Calculated properties

| Crystal | Symmetry | expt. | Functional | Result |
|---|---|---|---|---|
| Cs2TaNbTe6 | Fm-3m | - | r2SCAN meta-GGA | ρ 6.32 g/cm³; cohesion energy 3.48 eV atom⁻¹; N(E_F) 0.47 per eV per atom |
| diamond cubic Si | #227 | density = 2.33 g/cm³ (diamond type) | r2SCAN meta-GGA | ρ 2.31 g/cm³; ΔE vs. competing phases 1 meV atom⁻¹ |
| Ti(SCN)2Cl2 | P21/c | - | r2SCAN+D4 | ρ 2.13 g/cm³; ΔE vs. competing phases 202 meV atom⁻¹ |
| K2Ta2WO9 | Cm | - | r2SCAN meta-GGA | ρ 6.93 g/cm³; ΔE vs. competing phases 38 meV atom⁻¹; cohesion energy 6.39 eV atom⁻¹ |